{"formula": "tetragonal La₂TiPd₃Sn₄", "sg": "P4̄m2", "xc": "r2SCAN", "energy above the convex hull [meV/atom]": 47, "atomisation energy per atom [eV/atom]": 4.57, "density of states at the Fermi level [per eV per atom]": 0.42, "Sommerfeld constant without mass enhancement [mJ/(mol K²)]": 9.8, "calculated density [g/cm^3]": 8.05, "SOC-corrected formation energy [eV/atom]": -0.778}
{"formula": "Ba2Pt4AgGa3", "sg": "P-4m2", "xc": "r2SCAN", "energy above the convex hull [meV/atom]": 64, "atomisation energy per atom [eV/atom]": 4.58, "density of states at the Fermi level [per eV per atom]": 0.43, "Sommerfeld constant without mass enhancement [mJ/(mol K²)]": 10.2, "calculated density [g/cm^3]": 10.69, "SOC-corrected formation energy [eV/atom]": -0.723}
{"formula": "orthorhombic LaPd₂Al", "sg": "Pnma", "xc": "r2SCAN", "energy above the convex hull [meV/atom]": 0.0, "atomisation energy per atom [eV/atom]": 4.84, "density of states at the Fermi level [per eV per atom]": 0.47, "Sommerfeld constant without mass enhancement [mJ/(mol K²)]": 4.40, "calculated density [g/cm^3]": 7.85}
{"formula": "K2LiCdF6", "sg": "Fm-3m", "xc": "r2SCAN", "energy above the convex hull [meV/atom]": 18, "atomisation energy per atom [eV/atom]": 3.55, "density of states at the Fermi level [per eV per atom]": 0.40, "Sommerfeld constant without mass enhancement [mJ/(mol K²)]": 9.3, "calculated density [g/cm^3]": 3.70}
{"formula": "Co6Ni3Ir", "sg": "P21/m", "xc": "r2SCAN", "energy above the convex hull [meV/atom]": 10, "atomisation energy per atom [eV/atom]": 4.96, "density of states at the Fermi level [per eV per atom]": 0.62, "Sommerfeld constant without mass enhancement [mJ/(mol K²)]": 14.6, "calculated density [g/cm^3]": 10.82, "SOC-corrected formation energy [eV/atom]": -0.012}
{"formula": "cubic NbFe₃", "sg": "Fm3̄m", "xc": "r2SCAN", "energy above the convex hull [meV/atom]": 53, "atomisation energy per atom [eV/atom]": 5.08, "density of states at the Fermi level [per eV per atom]": 0.64, "Sommerfeld constant without mass enhancement [mJ/(mol K²)]": 6.04, "calculated density [g/cm^3]": 8.27}
{"formula": "monoclinic Fe₂Pd₅Au₅", "sg": "C2/m", "xc": "r2SCAN", "energy above the convex hull [meV/atom]": 44, "atomisation energy per atom [eV/atom]": 4.01, "density of states at the Fermi level [per eV per atom]": 0.52, "Sommerfeld constant without mass enhancement [mJ/(mol K²)]": 14.6, "calculated density [g/cm^3]": 14.41, "SOC-corrected formation energy [eV/atom]": -0.107}
{"formula": "Au3InGe", "sg": "P21/m", "xc": "r2SCAN", "energy above the convex hull [meV/atom]": 97, "atomisation energy per atom [eV/atom]": 3.33, "density of states at the Fermi level [per eV per atom]": 0.35, "Sommerfeld constant without mass enhancement [mJ/(mol K²)]": 4.15, "calculated density [g/cm^3]": 12.71, "SOC-corrected formation energy [eV/atom]": -0.023}
{"formula": "tetragonal Cr₂RuPt₉", "sg": "P4/mmm", "xc": "r2SCAN", "energy above the convex hull [meV/atom]": 35, "atomisation energy per atom [eV/atom]": 5.57, "density of states at the Fermi level [per eV per atom]": 1.23, "Sommerfeld constant without mass enhancement [mJ/(mol K²)]": 34.9, "calculated density [g/cm^3]": 18.16, "SOC-corrected formation energy [eV/atom]": -0.192}
{"formula": "MgZn2Cr3O8", "sg": "R-3m", "xc": "r²SCAN+U", "energy above the convex hull [meV/atom]": 9, "density of states at the Fermi level [per eV per atom]": 0.15, "Sommerfeld constant without mass enhancement [mJ/(mol K²)]": 4.9, "calculated density [g/cm^3]": 5.07}
{"formula": "rhombohedral Ta₂AuC", "sg": "R3̄m", "xc": "r2SCAN", "energy above the convex hull [meV/atom]": 40, "atomisation energy per atom [eV/atom]": 7.22, "density of states at the Fermi level [per eV per atom]": 0.48, "Sommerfeld constant without mass enhancement [mJ/(mol K²)]": 4.52, "calculated density [g/cm^3]": 16.06, "SOC-corrected formation energy [eV/atom]": -0.499}
{"formula": "tetragonal MnPd₁₅Zn₄", "sg": "P4/mmm", "xc": "r2SCAN", "energy above the convex hull [meV/atom]": 41, "atomisation energy per atom [eV/atom]": 3.86, "density of states at the Fermi level [per eV per atom]": 0.99, "Sommerfeld constant without mass enhancement [mJ/(mol K²)]": 46.6, "calculated density [g/cm^3]": 10.89}
{"formula": "Zr2Ti2GeSi", "sg": "P4mm", "xc": "r2SCAN", "energy above the convex hull [meV/atom]": 16, "atomisation energy per atom [eV/atom]": 5.71, "density of states at the Fermi level [per eV per atom]": 0.56, "Sommerfeld constant without mass enhancement [mJ/(mol K²)]": 7.86, "calculated density [g/cm^3]": 5.83}
{"formula": "tetragonal Li₄PaO₅", "sg": "I4/m", "xc": "r2SCAN", "energy above the convex hull [meV/atom]": 63, "atomisation energy per atom [eV/atom]": 5.25, "density of states at the Fermi level [per eV per atom]": 0.33, "Sommerfeld constant without mass enhancement [mJ/(mol K²)]": 7.7, "calculated density [g/cm^3]": 5.49, "SOC-corrected formation energy [eV/atom]": -2.594}
{"formula": "orthorhombic Ta₂V₃Mo₃", "sg": "Immm", "xc": "r2SCAN", "energy above the convex hull [meV/atom]": 105, "atomisation energy per atom [eV/atom]": 5.92, "density of states at the Fermi level [per eV per atom]": 0.92, "Sommerfeld constant without mass enhancement [mJ/(mol K²)]": 17.36, "calculated density [g/cm^3]": 10.91, "SOC-corrected formation energy [eV/atom]": -0.068}
{"formula": "tetragonal YMgAu₂", "sg": "P4/mmm", "xc": "r2SCAN", "energy above the convex hull [meV/atom]": 64, "atomisation energy per atom [eV/atom]": 3.92, "density of states at the Fermi level [per eV per atom]": 0.44, "Sommerfeld constant without mass enhancement [mJ/(mol K²)]": 4.16, "calculated density [g/cm^3]": 10.33, "SOC-corrected formation energy [eV/atom]": -0.773}
{"formula": "monoclinic Ti₄Ta₃Nb₄", "sg": "C2/m", "xc": "r2SCAN", "energy above the convex hull [meV/atom]": 43, "atomisation energy per atom [eV/atom]": 6.17, "density of states at the Fermi level [per eV per atom]": 1.38, "Sommerfeld constant without mass enhancement [mJ/(mol K²)]": 35.8, "calculated density [g/cm^3]": 9.41, "SOC-corrected formation energy [eV/atom]": 0.036}
{"formula": "tetragonal ScVSi", "sg": "P4/nmm", "xc": "r2SCAN", "energy above the convex hull [meV/atom]": 2, "atomisation energy per atom [eV/atom]": 5.14, "density of states at the Fermi level [per eV per atom]": 0.50, "Sommerfeld constant without mass enhancement [mJ/(mol K²)]": 3.54, "calculated density [g/cm^3]": 4.14}
{"formula": "trigonal Ba₂RhZn₆", "sg": "P3̄m1", "xc": "r2SCAN", "energy above the convex hull [meV/atom]": 130, "atomisation energy per atom [eV/atom]": 2.24, "density of states at the Fermi level [per eV per atom]": 0.49, "Sommerfeld constant without mass enhancement [mJ/(mol K²)]": 10.35, "calculated density [g/cm^3]": 6.08}
{"formula": "monoclinic CaZn₃Si₂", "sg": "C2/m", "xc": "r2SCAN", "energy above the convex hull [meV/atom]": 99, "atomisation energy per atom [eV/atom]": 2.85, "density of states at the Fermi level [per eV per atom]": 0.19, "Sommerfeld constant without mass enhancement [mJ/(mol K²)]": 2.70, "calculated density [g/cm^3]": 4.55}
{"formula": "monoclinic Mn₃Ir", "sg": "P2₁/m", "xc": "r2SCAN", "energy above the convex hull [meV/atom]": 15, "atomisation energy per atom [eV/atom]": 4.55, "density of states at the Fermi level [per eV per atom]": 0.54, "Sommerfeld constant without mass enhancement [mJ/(mol K²)]": 5.04, "calculated density [g/cm^3]": 10.61, "SOC-corrected formation energy [eV/atom]": -0.344, "experiment": "Mn3Ir (L12 (AuCu3 type), Pm-3m): density 11070 kg/m³"}
{"formula": "cubic Sc₄RhIn", "sg": "F4̄3m", "xc": "r2SCAN", "energy above the convex hull [meV/atom]": 21, "atomisation energy per atom [eV/atom]": 4.59, "density of states at the Fermi level [per eV per atom]": 0.53, "Sommerfeld constant without mass enhancement [mJ/(mol K²)]": 7.56, "calculated density [g/cm^3]": 5.06}
{"formula": "tetragonal La₂Pt₄Sn₃Bi", "sg": "P4̄m2", "xc": "r2SCAN", "energy above the convex hull [meV/atom]": 78, "atomisation energy per atom [eV/atom]": 5.15, "density of states at the Fermi level [per eV per atom]": 0.58, "Sommerfeld constant without mass enhancement [mJ/(mol K²)]": 13.6, "calculated density [g/cm^3]": 11.51, "SOC-corrected formation energy [eV/atom]": -0.848}
{"formula": "hexagonal LaPd₂In₃", "sg": "P6/mmm", "xc": "r2SCAN", "energy above the convex hull [meV/atom]": 35, "atomisation energy per atom [eV/atom]": 3.92, "density of states at the Fermi level [per eV per atom]": 0.45, "Sommerfeld constant without mass enhancement [mJ/(mol K²)]": 6.30, "calculated density [g/cm^3]": 8.70}
{"formula": "tetragonal Ti₄Co₅Ni", "sg": "P4/mmm", "xc": "r2SCAN", "energy above the convex hull [meV/atom]": 61, "atomisation energy per atom [eV/atom]": 5.00, "density of states at the Fermi level [per eV per atom]": 0.51, "Sommerfeld constant without mass enhancement [mJ/(mol K²)]": 12.1, "calculated density [g/cm^3]": 7.06}
{"formula": "MgZr4Ag", "sg": "P4/mmm", "xc": "r2SCAN", "energy above the convex hull [meV/atom]": 33, "atomisation energy per atom [eV/atom]": 4.59, "density of states at the Fermi level [per eV per atom]": 0.78, "Sommerfeld constant without mass enhancement [mJ/(mol K²)]": 11.04, "calculated density [g/cm^3]": 6.17}
{"formula": "Hf4AlGeN2", "sg": "P-6m2", "xc": "r2SCAN", "energy above the convex hull [meV/atom]": 114, "atomisation energy per atom [eV/atom]": 6.49, "density of states at the Fermi level [per eV per atom]": 0.33, "Sommerfeld constant without mass enhancement [mJ/(mol K²)]": 6.24, "calculated density [g/cm^3]": 11.36, "SOC-corrected formation energy [eV/atom]": -1.178}
{"formula": "hexagonal Am₃TaO₆Cl₃", "sg": "P6₃/m", "xc": "r2SCAN", "energy above the convex hull [meV/atom]": 0.0, "atomisation energy per atom [eV/atom]": 5.73, "density of states at the Fermi level [per eV per atom]": 0.60, "Sommerfeld constant without mass enhancement [mJ/(mol K²)]": 18.6, "calculated density [g/cm^3]": 9.51, "SOC-corrected formation energy [eV/atom]": -3.025}
{"formula": "Cu3Au-type Mn₃Ge", "xc": "r2SCAN", "energy above the convex hull [meV/atom]": 21, "density of states at the Fermi level [per eV per atom]": 0.54, "Sommerfeld constant without mass enhancement [mJ/(mol K²)]": 5.08, "calculated density [g/cm^3]": 7.13, "experiment": "Mn3Ge (phase not stated): Sommerfeld coefficient 22.48 mJ/(mol K²) (single crystal, fit over 2-15 K, low-temperature specific heat)"}
{"formula": "tetragonal Mn₂CoAu", "sg": "P4/mmm", "xc": "r2SCAN", "energy above the convex hull [meV/atom]": 14, "atomisation energy per atom [eV/atom]": 3.91, "density of states at the Fermi level [per eV per atom]": 0.31, "Sommerfeld constant without mass enhancement [mJ/(mol K²)]": 2.92, "calculated density [g/cm^3]": 10.66, "SOC-corrected formation energy [eV/atom]": -0.269}
{"formula": "orthorhombic Ba₆MgAg₅", "sg": "Cmmm", "xc": "r2SCAN", "energy above the convex hull [meV/atom]": 55, "atomisation energy per atom [eV/atom]": 2.54, "density of states at the Fermi level [per eV per atom]": 1.03, "Sommerfeld constant without mass enhancement [mJ/(mol K²)]": 29.0, "calculated density [g/cm^3]": 5.46}
{"formula": "SrCoNiP2", "sg": "I-4m2", "xc": "r2SCAN", "energy above the convex hull [meV/atom]": 6, "atomisation energy per atom [eV/atom]": 4.44, "density of states at the Fermi level [per eV per atom]": 0.46, "Sommerfeld constant without mass enhancement [mJ/(mol K²)]": 5.40, "calculated density [g/cm^3]": 5.33}